Calculated properties

* C₃NH₅Br, 2D slab: r2SCAN (remark: doubtful: two programs disagree under PBEsol) mean electron effective mass 8.50 m_e